DFT results

Crystal	Symmetry	Functional	Result
Ag2CuIn	#119	DFT-PBE	unit cell volume 139.9 Å³; number of formula units Z 2; volume per atom 17.48 Å³
AlO6Sr2W	#139	r2SCAN+U	unit cell volume 234.2 Å³; number of atoms in the cell 20
Ge2Hf3SiTi3	#189	BEEF-vdW	unit cell volume (9 atoms) 158.7 Å³
BCaCuPt3	#191	DFT (r2SCAN)	unit cell volume 186.9 Å³; number of formula units Z 2
Ba2FeO6Ta	#123	DFT (r2SCAN)	unit cell volume 134.4 Å³; number of atoms in the cell 10
rock-salt ClRb	#225	PBE0	unit cell volume 294.7 Å³; number of formula units Z 4
CdS4Zn3	#156	DFT-PBE	unit cell volume 173.0 Å³; number of formula units Z 1
Au4ClP	#147	r2SCAN+rVV10	unit cell volume 1446 Å³; number of formula units Z 12
GeTa	#65	DFT-PBEsol	unit cell volume (4 atoms) 75.49 Å³
FeGaMgO4	#91	r2SCAN+U	unit cell volume (Z = 4) 289.8 Å³
Ag5Pd3	#166	rev-vdW-DF2	unit cell volume (hexagonal axes) 390.5 Å³; number of atoms in the cell 24; volume per atom 16.27 Å³
CuNiPt6	I4/mmm	MACE-MPA-0 (machine-learned potential)	unit cell volume (Z = 2) 234.7 Å³
Zn3O2Se	Pca21	r2SCAN+rVV10	unit cell volume 347.5 Å³; number of atoms in the cell 24; volume per atom 14.48 Å³
Fe5MnPd2Ti8	#139	DFT-PBEsol	unit cell volume 421.5 Å³; number of atoms in the cell 32
ordered Cd0.5Zn0.5Al2O4	#216	DFT (LDA)	unit cell volume (56 atoms) 547.1 Å³
Ag2AuCa3Pt3Sr3	#5	optB88-vdW	unit cell volume 631.6 Å³; number of atoms in the cell 24; volume per atom 26.32 Å³